Calculated properties

r²SCAN+rVV10 and r²SCAN gives In7S10 in R32 (remark: signs depend on the cell's orientation) an e11 component of the piezoelectric stress tensor of 0.22 C/m2 and an e14 component of the piezoelectric stress tensor of -0.04 C/m2.

r²SCAN+rVV10 and r²SCAN predicts that Sn3As4 in P-43m (remark: signs depend on the cell's orientation) has an e14 component of the piezoelectric stress tensor of 0.29 C/m2.

r²SCAN+U and HSE06 predicts that Na2MnSiO4 (sodium manganese silicate) in Pc (remark: signs depend on the cell's orientation) has an e31 component of the piezoelectric stress tensor of -0.02 C/m2, an e32 component of the piezoelectric stress tensor of -0.01 C/m2, an e33 component of the piezoelectric stress tensor of 0.00 C/m2 and an e35 component of the piezoelectric stress tensor of 0.31 C/m2.

r²SCAN+U and HSE06 predicts that NaLaCoWO6 in P21 (remark: signs depend on the cell's orientation) has an e14 component of the piezoelectric stress tensor of -0.10 C/m2, an e16 component of the piezoelectric stress tensor of -0.08 C/m2, an e21 component of the piezoelectric stress tensor of -0.14 C/m2, an e22 component of the piezoelectric stress tensor of -0.68 C/m2, an e23 component of the piezoelectric stress tensor of -0.66 C/m2 and an e25 component of the piezoelectric stress tensor of 0.11 C/m2.

r²SCAN+rVV10 and r²SCAN predicts that AgInSeS in Cc (remark: signs depend on the cell's orientation) has an e11 component of the piezoelectric stress tensor of -0.03 C/m2, an e12 component of the piezoelectric stress tensor of 0.00 C/m2, an e13 component of the piezoelectric stress tensor of -0.01 C/m2, an e15 component of the piezoelectric stress tensor of -0.33 C/m2, an e24 component of the piezoelectric stress tensor of 0.35 C/m2 and an e26 component of the piezoelectric stress tensor of 0.07 C/m2.

r²SCAN predicts that NaPO3NH3 in P63 (remark: signs depend on the cell's orientation) has an e14 component of the piezoelectric stress tensor of -0.01 C/m2, an e15 component of the piezoelectric stress tensor of 0.33 C/m2, an e31 component of the piezoelectric stress tensor of 0.28 C/m2 and an e33 component of the piezoelectric stress tensor of 0.43 C/m2.

r²SCAN gives CaCu2SnS4 in I-42m (remark: signs depend on the cell's orientation) an e14 component of the piezoelectric stress tensor of -0.39 C/m2 and an e36 component of the piezoelectric stress tensor of -0.35 C/m2.

r²SCAN+U and HSE06 gives MgTi4O8 in P1 (remark: signs depend on the cell's orientation) an e31 component of the piezoelectric stress tensor of 0.09 C/m2, an e32 component of the piezoelectric stress tensor of 0.08 C/m2, an e33 component of the piezoelectric stress tensor of -0.08 C/m2, an e34 component of the piezoelectric stress tensor of 0.14 C/m2, an e35 component of the piezoelectric stress tensor of -0.25 C/m2 and an e36 component of the piezoelectric stress tensor of -0.11 C/m2.